Crystal  Symmetry  Functional  Hyperbolic bandwidth [eV]  Chroma  CIE 1976 lightness (L*)  a* value  CIELAB b*  Minimum plasma energy over polarizations [eV]
PtSrGe  No. 198  r²SCAN  0.00  4  74  4  -2  2.73
ZrSc  No. 187  r²SCAN  0.00  5  80  5  0.0  3.25
KPo$_{4}$Te$_{3}$  No. 166  r²SCAN  0.00  6  95  -3  -5  0.73
Mn3Si  Fm-3m  r²SCAN  0.00  7  73.1  -2  -7  3.15
ordered ScSe$_{0.8}$S$_{0.2}$  No. 166  r²SCAN  0.00  40  72.6  3  40  2.45